Calculated properties

According to r²SCAN+D3(BJ), 2H-tungsten(IV) selenide (-0.5% strain applied along the [112̄0] axis) has an average lateral strain of 0.093 %.
At the r²SCAN level, Ti3NiS6 (space group R-3) (-3% uniaxial strain along [1-100]) shows an average lateral strain of 0.655 %.
According to r²SCAN, stannite Cu₂HgGeS₄ (space group I4̄2m, No. 121) (-0.75% strain applied along the [110] axis) has an average lateral strain of 0.244 %.
At the HSE level, CsGeO₆Cl (space group P312, No. 149) (-0.8% strain applied along the [112̄0] axis) shows an average lateral strain of 0.222 %.
At the r²SCAN level, the molybdenum cobalt nickel silicide Mo₃Co₂NiSi₃ (space group P3m1, No. 156) (-1% strain applied along the [11̄00] axis) shows an average lateral strain of 0.419 %.